Ba3Pd2In9 (Immm, no. 71)
functional: r2SCAN meta-GGA
average Bader volume of Ba: 28.0 Å^3
average Bader volume of Pd: 25.1 Å^3
average Bader volume of In: 28.0 Å^3

Hf2Ni3 (I4/mmm, no. 139)
functional: r2SCAN+rVV10
shear modulus G: 61 GPa
elastic modulus (E): 163 GPa

VF5 (P4/n), at 6 GPa
functional: r2SCAN+D3(BJ)
remark: without LO-TO splitting
highest-frequency Γ mode without LO–TO splitting: 792 cm-1

beta-MoSi2 (P6222), +1.6% biaxial strain in the (10-10) plane, other dimensions held
functional: BEEF-vdW
remark: doubtful: the gap is so narrow that the bands may be crossed or inverted
computed band-gap energy: 0.09 eV